DFT results

Crystal & Space group & Method & Result \\
\hline
Pb$_3$CdS$_2$Se$_2$ & R$\bar{3}$m & PBEsol & harmonic average of the effective mass of holes over crystal directions 0.343 m₀ \\
Hf5AuSb3 & P63/mcm & r2SCAN & average volume of hafnium atoms by Bader partitioning 16.1 Å^3; average volume of gold atoms by Bader partitioning 23.0 Å^3; average volume of antimony atoms by Bader partitioning 28.1 Å^3 \\